First-principles data

rhombohedral NaCrSeS (R3m) / DFT-r2SCAN / volume of the unit cell (hexagonal axes, Z = 3): 231.0 Å³